{"compound": "SrCaIr₂O₆", "space_group": "#12", "method": "SevenNet-0 (machine-learned potential)", "volume of the conventional unit cell [Å³]": 485.9, "number of formula units Z": 4}
{"compound": "Zr₅Ru₃", "space_group": "#123", "method": "HSE06 hybrid DFT", "unit cell volume (8 atoms) [Å³]": 147.6}
{"compound": "MnP-type ZrTe", "method": "r²SCAN+SOC", "unit-cell volume (Z = 4) [Å³]": 198.2}
{"compound": "V₄Co₄N", "space_group": "#44", "method": "PET-OMat-S (machine-learned potential)", "volume of the unit cell (Z = 2) [Å³]": 200.7}
{"compound": "V₃W₃Sb₂", "space_group": "#155", "method": "r2SCAN meta-GGA", "volume of the conventional unit cell (hexagonal axes) [Å³]": 376.5, "number of atoms in the cell": 24}
{"compound": "Mn₃Fe₂SiC", "space_group": "#63", "method": "r2SCAN meta-GGA", "unit cell volume [Å³]": 622.7, "number of atoms in the cell": 56}
{"compound": "Pb3Cd2SeTe4", "space_group": "R-3m", "method": "SCAN", "unit cell volume (hexagonal axes) [Å³]": 915.3, "number of atoms in the cell": 30, "volume per atom [Å³]": 30.51}
{"compound": "fergusonite LaNbO4", "space_group": "C2/c", "method": "CHGNet 0.3.0 (machine-learned potential)", "cell volume V (Z = 4) [Å³]": 345.3}
{"compound": "BaSi₂", "space_group": "#191", "method": "DFT-LDA", "unit cell volume [Å³]": 71.24, "number of formula units Z": 1, "volume per atom [Å³]": 23.75}
{"compound": "NiAs-type MoN", "space_group": "P63/mmc", "method": "DFT-LDA", "volume of the conventional unit cell (Z = 2) [Å³]": 38.73, "volume per atom [Å³]": 9.683}
{"compound": "CsBeP", "space_group": "P-6m2", "method": "MS2", "unit cell volume (3 atoms) [Å³]": 72.13, "volume per atom [Å³]": 24.04}
{"compound": "Sm₂O₂(O₂)", "space_group": "#164", "method": "r2SCAN meta-GGA", "volume of the conventional unit cell [Å³]": 88.08, "number of atoms in the cell": 6}
{"compound": "PbGe₄STe₄", "space_group": "#160", "method": "rVV10", "conventional cell volume (hexagonal axes) [Å³]": 871.9, "number of formula units Z": 3, "volume per atom [Å³]": 29.06}
{"compound": "BeCu₂ZrS₄", "space_group": "#42", "method": "PET-MAD-S 1.6 (machine-learned potential)", "volume of the conventional unit cell [Å³]": 584.1, "number of formula units Z": 4}
{"compound": "Li₃CuS₈", "space_group": "#14", "method": "r2SCAN meta-GGA", "conventional cell volume [Å³]": 425.3, "number of atoms in the cell": 24, "volume per atom [Å³]": 17.72}
{"compound": "Nb3Ti4Ge4", "space_group": "Immm", "method": "DFT (PBEsol)", "conventional cell volume [Å³]": 361.8, "number of atoms in the cell": 22}
{"compound": "Pt5TlPb", "space_group": "P4/mmm", "method": "DFT (PBE)", "unit cell volume (7 atoms) [Å³]": 132.5, "volume per atom [Å³]": 18.93}
{"compound": "Cs2SO4", "space_group": "Pnma", "method": "DFT (PBEsol)", "cell volume (28 atoms) [Å³]": 556.1}
{"compound": "LaAl", "space_group": "Cmcm", "method": "r²SCAN+SOC", "conventional cell volume [Å³]": 425.0, "number of atoms in the cell": 16}
{"compound": "Zr₂TaRu₆Al₃", "space_group": "#65", "method": "HSE06 hybrid DFT", "cell volume (Z = 2) [Å³]": 357.9, "volume per atom [Å³]": 14.91}
{"compound": "HfSn₃S₈", "space_group": "#166", "method": "PET-OMat-S (machine-learned potential)", "conventional cell volume (hexagonal axes) [Å³]": 870.1, "number of formula units Z": 3}
{"compound": "Ni2Cu", "space_group": "P-3m1", "method": "r²SCAN-L", "volume of the conventional unit cell [Å³]": 32.97, "number of atoms in the cell": 3}
{"compound": "Zn₂NI", "space_group": "#62", "method": "DFT (PBEsol)", "unit cell volume (16 atoms) [Å³]": 308.1}
{"compound": "2-MnP₄", "space_group": "#2", "method": "BLYP+U", "unit cell volume [Å³]": 163.2, "number of atoms in the cell": 10}